First-principles data

ZnVAsO6 (P-31c) by r²SCAN with spin–orbit coupling -> Seebeck coefficient S (undoped, DOS scattering, 900 K) -789 uV/K
GaZnAsS (R3m) by HSE06 with spin–orbit coupling -> Seebeck coefficient S (undoped, DOS scattering, 900 K) -958 uV/K